Simulation summary

Within CHGNet 0.3.0 (machine-learned potential), Co3O4 [Fd-3m] (remark: not the ground state) is found to have a cell volume V (56 atoms) of 542.1 Å³ and a volume per atom of 9.681 Å³.
Within MEAM (force field), PdCu5 [C2/m, monoclinic] is found to have a volume of the conventional unit cell of 144.7 Å³ and a number of atoms in the cell of 12.
Cd3Cr9S16 [P63mc] was studied in r2SCAN meta-GGA, where its cell volume V (56 atoms) equals 1063 Å³.
Within r2SCAN meta-GGA, Cs2KTl3F6 [C2/m] is found to have a cell volume V (Z = 2) of 557.5 Å³ and a volume per atom of 23.23 Å³.
Cu2SnO4 [I4_1/amd, tetragonal] was studied in r²SCAN+U, where its unit-cell volume equals 330.1 Å³ and its number of formula units Z equals 4.
Within PET-OMat-S (machine-learned potential), Ir3Ga2B [Pmm2, orthorhombic] is found to have a cell volume of 81.25 Å³ and a number of formula units Z of 1.
H2HgSnO4 [Pmc2_1, orthorhombic] was studied in DFT (PBEsol), where its volume of the unit cell equals 174.9 Å³ and its number of atoms in the cell equals 16.
CuV5O12 [C2] was studied in r²SCAN+U, where its unit-cell volume equals 475.9 Å³, its number of atoms in the cell equals 36 and its volume per atom equals 13.22 Å³.
Sr3S2Se [P-3m1, trigonal] was studied in r2SCAN meta-GGA, where its cell volume (6 atoms) equals 171.9 Å³ and its volume per atom equals 28.64 Å³.
Zr2TiPd2In3 [Amm2, orthorhombic] was studied in HSE03, where its unit-cell volume equals 315.5 Å³ and its number of atoms in the cell equals 16.
beta-cesium chloride was studied in PET-MAD-S 1.6 (machine-learned potential), where its cell volume V equals 341.2 Å³ and its number of formula units Z equals 4.
Within DFT (PBEsol), MnFeCo3Ni3 [C2/m] is found to have a volume of the conventional unit cell of 169.2 Å³ and a number of formula units Z of 2.
Within r2SCAN meta-GGA, Cu5Au6Zn [P2/m, monoclinic] is found to have a unit cell volume (Z = 1) of 176.4 Å³.
Within DFT (PBE), Ga3PAs2 [I-4m2] is found to have a unit-cell volume of 273.1 Å³, a number of formula units Z of 2 and a volume per atom of 22.76 Å³.
Within vdW-DF-C09, Sr2SF2 [P-3m1, trigonal] is found to have a cell volume V of 101.7 Å³ and a number of formula units Z of 1.
Within PET-MAD-S 1.6 (machine-learned potential), indium arsenide [P6_3/mmc, hexagonal] is found to have a volume of the conventional unit cell of 93.23 Å³ and a number of formula units Z of 2.
Cd4Zn6TeS3Se6 [Pm] was studied in DFT (PBEsol), where its unit cell volume (20 atoms) equals 483.0 Å³.
Within DFT (PBEsol), HfZr2TiO8 [Pmm2, orthorhombic] is found to have a unit cell volume of 124.4 Å³ and a number of atoms in the cell of 12.
ZnAg2Sn [Fm-3m, cubic] was studied in SevenNet-l3i5 (machine-learned potential), where its volume of the conventional unit cell (16 atoms) equals 311.5 Å³ and its volume per atom equals 19.47 Å³.
Within DFT (PBEsol), RaCaSe2 [R-3m, rhombohedral] is found to have a cell volume V (hexagonal axes) of 376.8 Å³, a number of formula units Z of 3 and a volume per atom of 31.40 Å³.
SrNbO2S [P4/mmm, tetragonal] was studied in DFT (PBE), where its conventional cell volume equals 83.50 Å³, its number of formula units Z equals 1 and its volume per atom equals 16.70 Å³.
CoNiSi4 [P4/mmm, tetragonal] was studied in PET-OMat-S (machine-learned potential), where its unit cell volume equals 77.65 Å³, its number of formula units Z equals 1 and its volume per atom equals 12.94 Å³.
YMoN3 [Pna21] was studied in r2SCAN meta-GGA, where its cell volume V equals 243.6 Å³ and its number of atoms in the cell equals 20.
orthorhombic dicalcium germanide was studied in r²SCAN+D3, where its cell volume equals 325.8 Å³, its number of formula units Z equals 4 and its volume per atom equals 27.15 Å³.
Within HSE06 hybrid DFT, KMg2InSe2S2 [Fmm2] is found to have a conventional cell volume of 886.4 Å³, a number of formula units Z of 4 and a volume per atom of 27.70 Å³.
Within DFT (PBE), CaPb3 [Pm-3m] is found to have a unit-cell volume (Z = 1) of 122.0 Å³.
Within DFT (PBE), LiRu6P4 [P-6m2, hexagonal] is found to have a unit cell volume (11 atoms) of 150.0 Å³.
Within DFT-LDA, Ba2OBr2 [Ibam, orthorhombic] is found to have a unit-cell volume of 579.8 Å³ and a number of formula units Z of 4.
Hg3PI3 [Pm, monoclinic] was studied in r2SCAN meta-GGA, where its unit cell volume (Z = 1) equals 255.3 Å³.
NaLaZr2O6 [Imm2, orthorhombic] was studied in MACE-MPA-0+D3(BJ) (machine-learned potential), where its conventional cell volume (Z = 2) equals 272.9 Å³ and its volume per atom equals 13.65 Å³.
wurtzite GaSb [P63mc] was studied in DFT (PBEsol), where its unit cell volume (Z = 2) equals 114.0 Å³.
Within r2SCAN meta-GGA, Lu3O4F [C2/c, monoclinic] is found to have a unit-cell volume (32 atoms) of 441.9 Å³.